First-principles data

Q: What does r2SCAN+rVV10 give for CuO4Ru [I41/a] (remark: has imaginary modes; may be too low, without LO-TO splitting)?
A: The maximum phonon wavenumber is 829 cm^-1.

Task: estimate the LDA result for GaP [P-6m2].
Answer: enthalpy of formation 0.1 eV per atom
In experiments on GaP (zincblende, F-43m), the formation enthalpy is -100.2 kJ/mol, or -0.5193 eV/atom (298 K).

Q: What does HSE06+D3 give for chalcopyrite AgInS2 [I-42d]?
A: The calculated E_g (direct) is 1.56 eV.
Experiment gives AgInS2 (I-42d) a band gap of 1.9 eV (chalcopyrite, direct, at unspecified low temperature, electroreflectance).

Q: What does r2SCAN+rVV10 give for Ce2Na3NpSe6 [C2/m]?
A: The magnitude of m_s(Ce) with SOC is 1.02 μ_B, the magnitude of m_s(Np) with SOC is 3.56 μ_B and the total spin magnetic moment with spin-orbit coupling is 5.85 μB per formula unit.

Task: estimate the r²SCAN result for YBi3Ru4O14 [R-3m].
Answer: elongation ratio of the Wulff shape 1.12, flatness of the minimum-surface-energy crystal shape 1, area fraction of the dominant facet family in the Wulff shape 49 %, surface energy weighted by Wulff facet area fractions 1.06 J/m^2, energy of formation of a 5 nm nanocrystal -1.427 eV per atom and ECS sphericity 0.94

Task: estimate the r²SCAN result for an amorphous SiO2–HfO2 dielectric stack incorporating a layer of Lu–Ba–O with cation fractions of 75% Lu and 25% Ba (remark: a learned potential made the glass).
Answer: ΔVt -0.548 V, thickness increase 2.62 angstrom and formation energy per cation from the crystalline oxide -0.322 eV

Task: estimate the r2SCAN+rVV10 with HSE06 band edges result for the Th_Sr defect in Br6SrTh [Pmma] (remark: further charges may be stable).
Answer: photoluminescence linewidth at 300 K for recombination of a valence-band hole with the defect in charge state +1 0.40 eV

Q: What does MVS give for a sheet of GaSe?
A: The CBM depth below vacuum is 3.2 eV.

Q: What does r²SCAN give for BaFLiNb2O6 [I-4m2]?
A: The ΔE_hull is 46 meV per atom, the cohesive energy E_c is 6.21 eV per atom and the ρ is 4.78 g cm⁻³.

Task: estimate the HSE result for the Cu_i defect in amorphous LaAlO3 (mean of the individual site values) (remark: this method missed its lab check; a learned potential made the glass; only 2 of 6 sites gave a value).
Answer: vertical trap level above the valence band edge for q = +2 → +3 -0.70 eV and vertical trap depth below the conduction band edge for q = +2 → +3 6.04 eV

Q: What does r2SCAN+rVV10 with HSE06 band edges give for the N_Se defect in Cd3HgSe4 [P-43m] (at the allowed chemical potentials that minimize its formation energy) (remark: further charges may be stable)?
A: The defect formation energy at mid-gap is 3.93 eV.

Task: estimate the r2SCAN+SOC result for antifluorite Mg2Pb (remark: The undoped crystal's own electrons and holes change the coefficient by 10 μV/K or more up to 10²⁰ per cm³ at 300 K, up to 10²⁰ at 600 K and up to 10²⁰ at 900 K, and the second set's often at heavier doping and lower temperature too. Those values, of which some even have their sign reversed, hang on the overlap, and on giving electrons and holes the same relaxation time. r2SCAN can close a real gap. HSE06 gives these bands no gap).
Answer: σ/τ at zero doping and T = 300 K 16 ×10¹⁸ per Ω m s, σ/τ at zero doping and T = 600 K 22 ×10¹⁸ per Ω m s and σ/τ at zero doping and T = 900 K 29 ×10¹⁸ per Ω m s

Q: What does HSE06+SOC give for electrons in spinel MgSc2Se4 [Fd-3m]?
A: The Seebeck coefficient α for a doping density of 1e+18/cm³ at 600 K is -490 uV/K, the Seebeck coefficient α for a doping density of 1e+19/cm³ at 600 K is -296 uV/K, the Seebeck coefficient α for a doping density of 1e+20/cm³ at 600 K is -135 uV/K and the Seebeck coefficient α for a doping density of 1e+21/cm³ at 600 K is -79 uV/K.

Task: estimate the SevenNet-0+D3(BJ) (machine-learned potential) result for AsCd4CsP2 [P4/mmm] (keeping the CsMg4P2As lattice) (remark: without LO-TO splitting).
Answer: highest optical phonon frequency at Γ 260 cm^-1

Task: estimate the r2SCAN+SOC result for electron carriers in CFO3Rb3 [R-3c].
Answer: Seebeck coefficient α for a doping density of 1e+18/cm³ at 600 K -500 uV/K, Seebeck coefficient α for a doping density of 1e+19/cm³ at 600 K -304 uV/K and Seebeck coefficient α for a doping density of 1e+20/cm³ at 600 K -128 uV/K

Task: estimate the HSE result for Nb6STe [P-3] (3/3 superlattice).
Answer: calculated E_gap 0.0 eV

Task: estimate the r2SCAN+rVV10 result for S2Se2TiW [P3m1].
Answer: ρ 6.282 g cm⁻³, avg. NN distance r_NN 2.483 angstrom, a-axis lattice constant 3.369 angstrom, c lattice constant 12.20 angstrom and avg. NN distance at the Ti site (6 neighbors) 2.415 angstrom

Task: estimate the r2SCAN+rVV10 result for MgTe4Zn3 [I-42m].
Answer: ρ 5.16 g cm⁻³, E_hull (compound itself excluded from the hull) 14 meV per atom and cohesive energy E_c 2.75 eV per atom

Q: What does r²SCAN give for AlCa2Zn7 [P-4m2]?
A: The main component V_zz of the EFG tensor at Ca is 1.01 ×10²¹ V/m², the Ca quadrupolar asymmetry parameter η_Q is 0.01, the absolute value of the nuclear quadrupole coupling constant of calcium is 0.993 MHz, the position of the highest-frequency peak in the calcium NQR spectrum is 0.213 MHz, the main component V_zz of the EFG tensor at Al is -0.98 ×10²¹ V/m² and the Al quadrupolar asymmetry parameter η_Q is 0.00.

Task: estimate the r2SCAN+rVV10 result for HgMg3Se4 [P-43m] (at a temperature of 300 K).
Answer: third- to second-order force ratio F_3/F_2 in percent at classical thermal displacements 23, four-phonon share of heat-carrying phonon scattering in per cent 27 and coherence contribution to lattice thermal conductivity in percent 4

Task: estimate the r²SCAN result for Pt3Zn8 [C2/m].
Answer: N_5d(E_F) of Pt in states/(eV·Pt atom) 0.14 and N_3d(E_F) of Zn in states/(eV·Zn atom) 0.006

Q: What does r²SCAN give for InNb3 [Cmcm]?
A: The main component V_zz of the EFG tensor at In is -2.10 ×10²¹ V/m², the In quadrupolar asymmetry parameter η_Q is 0.35, the absolute value of the nuclear quadrupole coupling constant of indium is 39.2 MHz and the position of the highest-frequency peak in the indium NQR spectrum is 6.47 MHz.

Task: estimate the r²SCAN result for Cu3Ga [Pm-3m].
Answer: enthalpy of formation -0.1 eV per atom

Task: estimate the r²SCAN result for Cu2O [Pn-3m].
Answer: bulk elastic modulus 127 GPa
In experiments on it, the bulk modulus is 105 GPa.